DFT results

Within HSE06, W5MoN6 (P-62m) is found to have a density of states within about 0.4 eV of the Fermi energy of 0.379 states/eV per atom.
MgCu7S5Se3 (P3m1) (biaxial ε∥ = +0.5%, (0001) plane) was studied in HSE06, where its density of states within about 0.4 eV of the Fermi energy equals 0.610 states/eV per atom.